DFT results

With HSE06+SOC, we obtain for the AlAs/InP interface, (110) orientation, at the in-plane lattice constant of In0.25Ga0.75As a barrier height for electrons going from AlAs to InP of -0.323 eV, a barrier height for holes going from AlAs to InP of -0.168 eV, a calculated Eg(AlAs) of 1.92 eV and a calculated Eg(InP) of 1.43 eV.

With a dielectric-dependent hybrid+SOC, we obtain for the AgTaO3/K0.5Ag0.5Ta0.75Nb0.25O3 interface, (001) orientation, at the in-plane lattice constant of SrTiO3 (remark: this method failed a lab check: barrier for electrons) a barrier height for electrons going from AgTaO3 to K0.5Ag0.5Ta0.75Nb0.25O3 of -0.347 eV.

With HSE06+SOC, we obtain for In0.9375Ga0.0625As/Al0.375Ga0.625Sb on Al0.8125Ga0.1875Sb(001) a barrier height for electrons going from In0.9375Ga0.0625As to Al0.375Ga0.625Sb of 1.182 eV, a barrier height for holes going from In0.9375Ga0.0625As to Al0.375Ga0.625Sb of -0.348 eV, a calculated Eg(In0.9375Ga0.0625As) of 0.165 eV and a calculated Eg(Al0.375Ga0.625Sb) of 0.999 eV.

With a dielectric-dependent hybrid+SOC, we obtain for Sr0.5Pb0.5Zr0.75Ti0.25O3/LaScO3 on LaScO3(001) (remark: this method failed a lab check: barrier for electrons) a barrier height for electrons going from Sr0.5Pb0.5Zr0.75Ti0.25O3 to LaScO3 of 2.014 eV.